Simulation summary

Fe1 Nb11 (Immm) was studied in HSE, where its calculated energy band gap equals 0.0 eV.
Within r²SCAN, Co1 Rh2 Se6 (C2/m) is found to have a calculated energy band gap of 0.0 eV.
C16H11Cl2NOS (P-1) was studied in HSE, where its calculated energy band gap equals 3.7 eV.
Within HSE, MgHg2S3 (Cc) (-2.4% uniaxial strain along [010]) is found to have a calculated energy band gap of 1.6 eV.
Cu1 V5 (Cmmm) was studied in r²SCAN, where its calculated energy band gap equals 0.0 eV.
Within HSE12s, ordered AlAs0.4Sb0.6 (R3m) is found to have a calculated energy band gap of 1.1 eV.
Within HSE, As1 Te1 Y1 (Pnma) is found to have a calculated energy band gap of 0.0 eV.
Within r²SCAN, Bi1 Mg1 O3 (R3) is found to have a calculated energy band gap of 1.2 eV.
Within HSE12s, Al4 Sb2 Se1 Sn1 (I-42m) is found to have a calculated energy band gap of 1.4 eV.
Within LDA (VWN), ordered MoS0.5SeTe0.5 (Pm) (-1% isotropic strain within the (001) plane) is found to have a calculated energy band gap of 0.8 eV.
Within HSE, Al1 P1 Se1 (C2/m) is found to have a calculated energy band gap of 1.4 eV.
Ca2 Ni2 Ru1 (Immm) was studied in HSE, where its calculated energy band gap equals 0.0 eV.
Within PBEsol+DMFT, Mn2CoAl (F-43m) (+4.5% shear strain between [110] and [001]) is found to have a calculated energy band gap of 0.0 eV.
CaAs (P-62m) (-1% uniaxial strain along [0001]) was studied in r²SCAN (remark: doubtful: the gap is so narrow that the bands may be crossed or inverted), where its calculated energy band gap equals 0.1 eV.
Na3Pm2BiSe6 (C2/m) was studied in HSE (remark: 4f levels left out), where its calculated energy band gap equals 3.0 eV.
Co1 P1 S1 (Pca21) was studied in r²SCAN, where its calculated energy band gap equals 1.4 eV. Experimentally, Co1 P1 S1 (pyrite-type derivative, tetragonal) has a band gap of 0.4 eV (298 K).
Ge1 Hf1 Nb3 Si2 V2 (Amm2) was studied in GGA-PBEsol, where its calculated energy band gap equals 0.0 eV.
Within HISS, a (100) slab of ordered Mg0.75Zn0.25O (Imm2) (8.7 Å thick film) is found to have a calculated energy band gap of 4.7 eV.
Within HSE, TlAl3P4 (P3m1) is found to have a calculated energy band gap of 1.6 eV.
spinel Yb2MnSe4 was studied in HSE, where its calculated energy band gap equals 1.1 eV.
Rb2 Se6 U1 Zr2 (C2/m) was studied in r2SCAN+rVV10, where its calculated energy band gap equals 0.0 eV.
Within HSE06, corrected for spin-orbit coupling, Cd1 I6 Tl4 (P4/mnc) is found to have a calculated energy band gap of 2.5 eV. When it is measured, the band gap is 2.8 eV.
Within rSCAN, Ba2TiPdO6 (Fm-3m) is found to have a calculated energy band gap of 0.8 eV.
ordered Ta0.5Nb0.5Ga (Pm) was studied in HISS, where its calculated energy band gap equals 0.0 eV.
Ni1 Pd3 Se4 (P42/m) was studied in r²SCAN, where its calculated energy band gap equals 0.0 eV.
Within r²SCAN, Ge5 Ir3 Tb2 (Ibam) (remark: 4f levels left out) is found to have a calculated energy band gap of 0.0 eV.
Bi1 O2 Rb1 (C2/c) was studied in HSE, where its calculated energy band gap equals 3.1 eV.
Na1 O6 Ta3 (Immm) was studied in r2SCANh, where its calculated energy band gap equals 0.2 eV.
Within r²SCAN, In3 Mg1 (Cmce) is found to have a calculated energy band gap of 0.0 eV.
Li2SnF6 (P-31m) was studied in r²SCAN, where its calculated energy band gap equals 6.2 eV.
Rb3YNp2S6 (C2/m) was studied in HSE, where its calculated energy band gap equals 1.5 eV.
Within r²SCAN, Cd2 N2 Ni3 Y3 (R-3m) (using the Y3Ni3Zn2N2 cell parameters) is found to have a calculated energy band gap of 0.0 eV.